Simulation summary

YLuBiO2 [Cmme, orthorhombic], 2 + 2 superlattice
functional: HSE06
D(E) averaged from about 0.4 eV below to about 0.4 eV above EF: 0.078 states/eV per atom

Zr4S4Se3Te [P3m1]
functional: HSE06+D3(BJ)
D(E) averaged from about 0.4 eV below to about 0.4 eV above EF: 0.158 states/eV per atom